formula, space group, system, functional, remark, result
MoTeS, No. 160, at T = 300 K, r2SCAN+rVV10, -, a-axis κ_ph within one 100 nm crystallite 20 W m-1 K-1; κ_L along b in a single 100 nm grain 20 W m-1 K-1; c-axis κ_ph within one 100 nm crystallite 1.1 W m-1 K-1
Hf₂GaTe (hafnium gallium telluride), No. 63, -, r2SCAN+rVV10, -, reflectance at 450 nm 38 %; reflectance at 550 nm 40 %; reflectance at 633 nm 42 %; reflectance at 650 nm 43 %
Sr₂VWO₆ (strontium vanadium tungsten oxide), No. 225, -, PBEsol, not the ground state, lowest ω_opt(Γ) (< 0 if imaginary) 74.47 cm-1
ScOCl, No. 59, -, r2SCAN+D3(BJ), doubtful, hole effective mass (harmonic mean over directions) 0.928 m₀
Y₂ReC₂ (yttrium rhenium carbide), No. 62, -, r²SCAN, -, bulk elastic modulus 127 GPa
intermetallic ScRhAgIn, No. 216, -, r²SCAN, -, bulk elastic modulus 126 GPa
In15GaSn4, P4/mmm, -, r²SCAN, -, ρλ product along the least favorable axis 10.3 ×10⁻¹⁶ Ω m²
MgNpO₄ (magnesium neptunium oxide), No. 65, -, r2SCAN+U, -, net spin moment 0.00 μ_B/atom
RbLiZnO₂ (rubidium lithium zinc oxide), No. 119, "(100)-oriented surface, 5.2 Å thick film", HSE06, -, calculated E_g (direct) 2.290 eV
MnGa₂Br₂Cl₆, No. 12, -, r2SCAN+U+rVV10 shifted to the HSE06 gap, -, refractive index along the b axis at 589 nm 1.76; principal refractive index at 589 nm (axis inclined 8° to c) 1.80; refractive index nearly perpendicular to (100) at a wavelength of 589 nm 1.86
Hg₂GeS, No. 160, -, HSE06, -, calculated direct gap E_g^dir 1.13 eV; calculated fundamental gap including spin–orbit effects 0.39 eV; calculated smallest same-k valence-to-conduction gap with SOC 1.04 eV
ZnPtTeO₆, No. 163, at T = 600 K, r²SCAN, -, lattice thermal conductivity κ_L in the a direction 5.6 W m-1 K-1; κ_L along b 5.6 W m-1 K-1; κ_lat (c axis) 2.7 W m-1 K-1
K2SiAs2, Ibam, at 300 K, r2SCAN+rVV10, -, "phononic part of the thermal conductivity 1.8 W m-1 K-1; isotopically pure lattice thermal conductivity 1.8 W m-1 K-1; phonon thermal conductivity κ_ph in grains of size 100 nm 1.4 W m-1 K-1; lattice contribution to the thermal diffusivity 1.3 mm²/s; C_V per unit volume 1.33 MJ/(m³ K); anharmonic linewidth/frequency (heat-capacity-weighted, %) 2.4"
Na5Pr4Si4O16F, I-4, -, r²SCAN, -, VB1–VB2 splitting 0.00 eV
Sc₄ZrN (scandium zirconium nitride), No. 15, -, PBEsol, -, volume per atom 19.4 A^3/atom
LiTlRuBr6, P312, -, r2SCAN+rVV10, -, principal component of the electric field gradient at the lithium site 0.016 ×10²¹ V/m²; quadrupole asymmetry parameter for lithium 0.00; magnitude of C_Q(Li) 0.016 MHz; highest Li NQR frequency 0.008 MHz; principal component of the electric field gradient at the thallium site -4.06 ×10²¹ V/m²; quadrupole asymmetry parameter for thallium 0.00
IrF₃ (10-14) covered by tetragonal HfO₂ (001), -, -, r2SCAN+rVV10, -, work of separation 2.50 J/m2; shortest interatomic distance across the interface 2.00 Å; interfacial dipole energy -0.84 eV
NiGeO₂, No. 1, -, r2SCAN+U, -, d_NN(Ge–O) 1.80 Å; d_NN(Ni–O) 1.83 Å
NH₄La(SO₄)₂, No. 11, electrons as charge carriers, r2SCAN with spin–orbit coupling, "The electrons are so heavy that they may hop rather than move in bands, which the calculation assumes", "Seebeck coefficient (1e+18 cm⁻³ doping, 900 K) -900 uV/K; Seebeck coefficient (1e+19 cm⁻³ doping, 900 K) -702 uV/K; Seebeck coefficient (1e+20 cm⁻³ doping, 900 K) -503 uV/K; Seebeck coefficient (1e+21 cm⁻³ doping, 900 K) -304 uV/K"
intermetallic Ti₃Mn₂Co, No. 123, -, r²SCAN, -, elastic modulus c11 265 GPa; elastic modulus c12 94.4 GPa; elastic modulus c13 62.7 GPa; elastic modulus c33 253 GPa; elastic modulus c44 53.4 GPa; elastic modulus c66 66.1 GPa
Tl₃Y₂PuTe₆ (thallium yttrium plutonium telluride), No. 12, -, r2SCAN+rVV10, -, net spin moment 0.00 μ_B/atom
MoSe3, Pnma, -, rev-vdW-DF2, -, volume per atom 25.8 A^3/atom
L21 AgAuZn₂, -, -, r²SCAN, -, ΔE_f -0.16 eV per atom
VNb₃C₂N₂, No. 156, -, PBEsol, -, volume per atom 10.4 A^3/atom
Ti2PtSiGe, I4/m, -, HSEsol, -, average DOS within approximately ±0.4 eV of the Fermi level 0.404 states/eV per atom
SrIn₂SnO₆ (strontium indium tin oxide), No. 146, -, r2SCAN shifted to the HSE06 gap, -, "direct absorption onset at α = 1 μm⁻¹ 3.48 eV; calculated blueshift of the absorption onset from the bandgap 0.46 eV; direct absorption onset at α = 10 μm⁻¹ 4.17 eV; 589 nm absorption coefficient due to k-conserving transitions 0.00 per μm; ideal solar cell efficiency η (thickness L = 0.5 μm, direct absorption) 1.5 %"
GaAl₂N₃ (gallium aluminum nitride), No. 9, "Mg_Al, site at 0 0.25 0.5, multiplicity 4, Wyckoff letter a", r2SCAN with HSE06 band edges, further charges may be stable, transition level ε(0/-1) measured from the VBM 1.06 eV; transition level ε(0/-1) measured down from the CBM 3.51 eV
La₃S₅ (lanthanum sulfide), No. 193, -, r²SCAN, -, reflectance at 450 nm 25 %; reflectance at 550 nm 21 %; reflectance at 633 nm 17 %; reflectance at 650 nm 17 %
intermetallic Ti₆RhAu, No. 200, -, r²SCAN, -, CIELAB lightness L* 83; a* (CIELAB colour) -2; b* 13; chroma C* 13
Cu₃(BO₃)₂, No. 82, -, r2SCAN+U+rVV10, -, net spin moment 0.00 μ_B/atom
intermetallic Mg₂AgZn₂, No. 15, -, r²SCAN, -, "unscreened plasma frequency 6.55 eV; √⟨v_F²⟩ 10.3 ×10⁵ m/s; ρ·λ 12.8 ×10⁻¹⁶ Ω m²; ω_p,min 6.28 eV; maximum Drude plasma frequency 6.91 eV; resistivity × MFP along the best axis 11.8 ×10⁻¹⁶ Ω m²"
P3112 V6C5(0001) on Fm-3m GeTe(111), -, -, r2SCAN+rVV10, this method failed a lab check: work of separation, work of separation 1.32 J/m2